Formula, Space group, Theory, Result
triclinic SnHfSiGeO7, No. 1, MACE-MPA-0 (machine-learned potential), volume of the unit cell 149.4 Å³; number of formula units Z 1
orthorhombic Sr2Mg3O5, No. 47, r²SCAN, cell volume (Z = 8) 1018 Å³
tetragonal Ra3FeRuO7, No. 107, r²SCAN, volume of the conventional unit cell 371.3 Å³; number of formula units Z 2; volume per atom 15.47 Å³
Al2TeSe, P-6m2, PET-OMAD-S+D3(BJ) (machine-learned potential), unit cell volume 417.6 Å³; number of atoms in the cell 16
Ba2LaRuO6, P-1, r²SCAN, cell volume (10 atoms) 156.8 Å³
monoclinic MgMnSeTe, No. 6, PET-OMat-S (machine-learned potential), cell volume 92.54 Å³; number of formula units Z 1
trigonal PdPt2, No. 164, SevenNet-l3i5 (machine-learned potential), unit-cell volume (3 atoms) 46.84 Å³
rutile NbO2, -, r²SCAN, unit cell volume (Z = 2) 70.62 Å³
rhombohedral Ca2LaTaO6, No. 148, r²SCAN, "cell volume (hexagonal axes, 30 atoms) 433.6 Å³; volume per atom 14.45 Å³"
rhombohedral GaAl4Sb5, No. 160, GGA-PBE, conventional cell volume (hexagonal axes) 906.3 Å³; number of formula units Z 3; volume per atom 30.21 Å³
tetragonal RbCdScN2, No. 115, MACE-MPA-0 (machine-learned potential), cell volume 110.0 Å³; number of formula units Z 1; volume per atom 22.00 Å³
BaAl2Se4, Cccm, r²SCAN, volume of the unit cell 819.3 Å³; number of atoms in the cell 28